Computed values

[DFT (PBEsol)] indium tin sulfide In₂SnS in I4̄2d, No. 122, +4.5% biaxial strain in the (001) plane, other dimensions held: theoretical energy band gap = 0.00 eV
[revTPSS] calcium niobium oxide CaNb₂O₆ in Pbcn, No. 60: theoretical energy band gap = 3.81 eV
[r²SCANh] BeHg₃S₂Se₂ in Fmm2, No. 42, +2% biaxial strain in the (001) plane, other dimensions held: theoretical energy band gap = 1.01 eV
[HSE06+D3(BJ)] hafnium selenide HfSe₃ in P2₁/m, No. 11: theoretical energy band gap = 0.60 eV [observed: optical gap = 1.02 eV (ZrSe3 type, diffuse reflectance spectroscopy)]
[WC] CoHf₃SSeTi₃ in P6̄, No. 174: theoretical energy band gap = 0.00 eV
[hybrid DFT (HSE06)] Cs₃Rb₃Se₅Te in P31m, No. 157, 1 + 1 superlattice: theoretical energy band gap = 1.73 eV
[DFT (r2SCAN)] CaAg2Ga in Pnma: theoretical energy band gap = 0.00 eV
[hybrid DFT (HSE06)] TlNi3O6 in C2/m, (010) surface, 12.7 Å film: theoretical energy band gap = 1.33 eV
[hybrid DFT (HSE06)] AsCdInS in R3m, No. 160: theoretical energy band gap = 0.87 eV
[r²SCAN+U] sodium iron aluminum oxide Na₂FeAlO₄ in P2/m, No. 10: theoretical energy band gap = 2.10 eV
[hybrid DFT (HSE06)] C₂O₆RbSc in C2/c, No. 15: theoretical energy band gap = 5.70 eV
[DFT (PBEsol)] KMg4Sb3 in R-3m, +3% biaxial strain in the (0001) plane, other dimensions held: theoretical energy band gap = 0.48 eV
[r²SCAN+D3(BJ)] Sr2HfS4 in Pbam, -1% uniaxial strain along [010]: theoretical energy band gap = 1.83 eV
[hybrid DFT (HSE06)] cesium holmium plutonium sulfide Cs₃Ho₃PuS₈ in R3̄m, No. 166 (remark: 4f levels left out): theoretical energy band gap = 1.94 eV
[DFT (r2SCAN)] ReN2 in C2/m: theoretical energy band gap = 0.00 eV
[r²SCAN0] delta-Y2S3 in P21/m, on the r2SCAN structure: theoretical energy band gap = 3.33 eV [observed: band gap = 2.58 eV (monoclinic)]
[hybrid DFT (HSE06)] calcium tin vanadium oxide Ca₂SnVO₆ in P2₁/c, No. 14: theoretical energy band gap = 2.76 eV
[DFT (r2SCAN)] magnesium aluminum phosphide Mg₃Al₂P₄ in C2/c, No. 15: theoretical energy band gap = 1.68 eV
[hybrid DFT (HSE06)] O₄₅S₈Ta₈ in R3̄, No. 148: theoretical energy band gap = 2.14 eV
[DFT (r2SCAN)] VFeNiAl intermetallic in F4̄3m, No. 216: theoretical energy band gap = 0.00 eV
[hybrid DFT (HSE06)] Bi3InS6 in Cmc21: theoretical energy band gap = 2.12 eV
[HSEsol] rutile O₂Sn in P4₂/mnm, No. 136: theoretical energy band gap = 2.63 eV [observed: band gap = 3.5 eV (rutile)]
[hybrid DFT (HSE06)] KPbBiCl6 in P-31c: theoretical energy band gap = 4.26 eV
[hybrid DFT (HSE06)] titanium nickel silicide TiNiSi₃ in Cmmm, No. 65: theoretical energy band gap = 0.00 eV